Simulation summary

Formula	Functional	Remark	ion-clamped inverse interfacial capacitance Ci⁻¹ [m²/F]	Clamped-ion equivalent oxide thickness change ΔEOT [angstrom]
SiO2(001) (I-42d) (distorted by relaxation) grown on WSi2(001)	r2SCAN+rVV10	an idealized interface; this method failed its lab check	0.4	0.1